1. Al2InP3 in I-4m2: r²SCAN minimum optical phonon frequency ω_min at the Γ point (imaginary modes negative) 90.95 1/cm, lattice thermal conductivity (κxx + κyy + κzz)/3 at 300 K 35.51 W/m·K, lattice thermal conductivity κ⊥ (normal to c) at 300 K 41.91 W/m·K, average lattice thermal conductivity of the isotopically pure crystal at 300 K 35.59 W/m·K
2. Pm-3m LaPd3(111) on P63/mmc InGaO3(0001): r2SCAN+rVV10 shortest nearest-neighbor distance across the interface 2.16 angstrom, dipole potential step across the interface -1.14 eV